Computed values

| Formula | Functional | Remark | Result |
|---|---|---|---|
| Na (110)/rutile-structured SnO$_2$ (110) | r²SCAN+rVV10 | this method failed its lab check | work of separation 1.91 J/m²; work of adhesion (at most twice the metal's surface energy) 0.53 J/m²; contact angle 0 degrees |
| Fm-3m VH2(111) on R-3 MgPSe3(0001) | r²SCAN+rVV10 | this method failed a lab check: work of separation | work of separation 0.58 J/m² |